According to Boltzmann equation in r²SCAN+rVV10, Ag2BeSiTe4 in I-4 has an off-diagonal fraction κ$_{OD}$/κ$_L$ at 300 K (BTE, r2SCAN) of 6.20 %, a lattice thermal conductivity anisotropy ratio κ$_{max}$/κ$_{min}$ at 300 K (BTE, r2SCAN) of 1.19, a smallest principal value of the lattice thermal conductivity tensor at 300 K from the Boltzmann transport equation with r²SCAN of 1.31 W/mK, an average frequency-normalised phonon broadening at 300 K from r2SCAN including dispersion interactions of 2.7 % and an average κ$_L$ at 300 K (BTE, r2SCAN) of 1.48 W/mK.
According to HSE06, Ca$_6$Si$_2$SO in C2/m, #12 has a maximum phonon frequency at Γ (simulation cell) of 346.7 1/cm.
At the r2SCAN level, Ti$_4$C$_3$As in P6$_3$/mmc, #194 shows a real part of the dielectric function at 633 nm of 2.8 and an imaginary relative permittivity (2nk) at 633 nm of 18.
According to HSE06 with spin–orbit coupling, electrons in Sr2BiV3O11 in P-1 (remark: The electrons are so heavy that they may hop rather than move in bands, which the calculation assumes) has an absolute Seebeck coefficient S(T = 900 K) at doping level N = 1e+18 cm⁻³ of -781 uV/K, an absolute Seebeck coefficient S(T = 900 K) at doping level N = 1e+19 cm⁻³ of -583 uV/K, an absolute Seebeck coefficient S(T = 900 K) at doping level N = 1e+20 cm⁻³ of -384 uV/K and an absolute Seebeck coefficient S(T = 900 K) at doping level N = 1e+21 cm⁻³ of -178 uV/K.
According to SOGGA, ordered Sr$_{0.5}$Ca$_{0.5}$YAu$_2$Zn$_2$ in C2/m, #12 has a calculated band gap of 0.00 eV.
According to r2SCAN, Mg$_2$In$_8$Al in P4/mmm, #123 has a minimum indium–aluminum bond distance d$_{min}$ of 2.93 Å, a minimum magnesium–indium bond distance d$_{min}$ of 3.21 Å and an In–In nearest-neighbor distance of 3.22 Å.
According to HSE06 with spin–orbit coupling, electrons in RbV3O8 in P21/m has an absolute Seebeck coefficient S(T = 300 K) at doping level N = 1e+18 cm⁻³ of -644 uV/K, an absolute Seebeck coefficient S(T = 300 K) at doping level N = 1e+19 cm⁻³ of -446 uV/K, an absolute Seebeck coefficient S(T = 300 K) at doping level N = 1e+20 cm⁻³ of -248 uV/K and an absolute Seebeck coefficient S(T = 300 K) at doping level N = 1e+21 cm⁻³ of -68 uV/K.
According to r²SCAN+rVV10 with HSE06 band edges, In on Cd's site in Cd2TeSe in I-42d has a transition level ε(0/+) measured from the VBM of 1.45 eV and a donor ionization energy (0/+) of 0.01 eV.